MS-B86bl run on rock-salt TiC (Fm-3m) finished: unit cell volume = 81.78 Å³, number of formula units Z = 4, volume per atom = 10.22 Å³
r2SCAN run on half-Heusler RuSbTa finished: unit cell volume (Z = 4) = 233.5 Å³, volume per atom = 19.46 Å³
PBEsol run on LaCu2Al3 (P6/mmm) finished: unit cell volume = 103.7 Å³, number of formula units Z = 1
HSE06+D3 run on GaH2NTe4 (P1) finished: unit cell volume = 711.4 Å³, number of formula units Z = 4
LDA run on Hf-Cu compound HfCu2 (P6/mmm) finished: unit cell volume = 42.05 Å³, number of atoms in the cell = 3
LDA run on LuN2OTa (Fmm2) finished: unit cell volume (40 atoms) = 471.1 Å³
PET-MAD-S 1.6 (machine-learned potential) run on Y2ScN3 (P-3m1) finished: unit cell volume (Z = 1) = 81.55 Å³
SevenNet-l3i5 (machine-learned potential) run on rubidium potassium silver phosphide (RbKAgP) (P21/m) finished: unit cell volume = 249.5 Å³, number of formula units Z = 2
r2SCANh run on silver gold cobalt oxide (Ag2AuCoO4) (Pm) (remark: doubtful: it relaxed to a cell whose proportions differ from the given one's by over 8%) finished: unit cell volume (Z = 1) = 114.1 Å³
r2SCAN run on calcium aluminum phosphide (Ca3Al2P4) (C2/c) finished: unit cell volume (36 atoms) = 801.7 Å³
r2SCAN run on delta-potassium hexafluoroaluminate finished: unit cell volume (40 atoms) = 624.0 Å³, volume per atom = 15.60 Å³
r2SCAN run on CaSc2Si2 (P42/mnm) finished: unit cell volume (Z = 4) = 430.4 Å³
vdW-DF-C09 run on CaS2Se2Sn3 (P4/mmm) finished: unit cell volume = 204.8 Å³, number of atoms in the cell = 8
r2SCAN+rVV10 run on Tl2O (P42/nmc) finished: unit cell volume = 149.0 Å³, number of formula units Z = 2
r2SCAN run on beta-NaFeO2-type lithium indium diselenide finished: unit cell volume = 422.7 Å³, number of atoms in the cell = 16
rev-vdW-DF2 run on Bi2SSe2 (C2/m) finished: unit cell volume (10 atoms) = 279.2 Å³, volume per atom = 27.92 Å³